First-principles data

Q: What does DFT-r2SCAN give for Pb2MoO5 [C2/m]?
A: The splitting of the top two valence bands is 0.21 eV.

Q: What does DFT-r2SCAN give for FrPH4 [Cmcm]?
A: The splitting of the top two valence bands is 0.10 eV.

Q: What does DFT-r2SCAN give for KMoO3F [P21/m]?
A: The splitting of the top two valence bands is 0.00 eV.

Task: estimate the r²SCAN+rVV10 result for difluorobenzene [No. 14].
Answer: splitting of the top two valence bands 0.00 eV

Task: estimate the r²SCAN+rVV10 result for (C6H8N4)I2 [No. 12].
Answer: splitting of the top two valence bands 0.02 eV

Q: What does r²SCAN+rVV10 give for Cs3CaMg2Cl9 [No. 164]?
A: The splitting of the top two valence bands is 0.00 eV.

Q: What does DFT-r2SCAN give for KTlZnF4 [No. 107]?
A: The splitting of the top two valence bands is 0.69 eV.

Q: What does r²SCAN+rVV10 give for (NH4)2SrFe(CN)6 [P21/c]?
A: The splitting of the top two valence bands is 0.00 eV.

Task: estimate the DFT-r2SCAN result for paracelsian (barium aluminosilicate).
Answer: splitting of the top two valence bands 0.00 eV

Task: estimate the r²SCAN+rVV10 result for NaLiSnBr4 [No. 74].
Answer: splitting of the top two valence bands 0.09 eV

Q: What does DFT-r2SCAN give for PdIrVO6 [No. 163]?
A: The splitting of the top two valence bands is 0.00 eV.

Q: What does r²SCAN+rVV10 give for RbCu3Se2 [No. 164]?
A: The splitting of the top two valence bands is 0.00 eV.